DFT results

## SnRh in P2₁3
r²SCAN results
incompressibility: 160 GPa

## In₂Au₂S₃Se in C2
r2SCAN+SOC results
calculated band-gap energy: 1.6 eV

## CdHgMgS₃ in Imm2
r2SCAN+D3(BJ)-ATM results
remark: without LO-TO splitting
top zone-centre optical mode: 355 cm⁻¹

## C₈H₄O₄Zn in P2₁/c
r2SCAN+rVV10 results
bulk-to-shear modulus ratio: 1.95
longitudinal speed of sound: 3.75 km/s
speed of sound (transverse waves): 2.07 km/s
mean acoustic wave velocity: 2.30 km/s
T_Debye: 315 K
glass limit of κ_lat: 0.92 W/m·K